DFT results

## orthorhombic CsSc9Ir8Pt4Al5Te2 [Pmmm]
r²SCAN results
cell volume (29 atoms): 546.1 Å³

## hexagonal TaNiGe [P-62m]
LDA results
volume of the conventional unit cell: 123.3 Å³
number of atoms in the cell: 9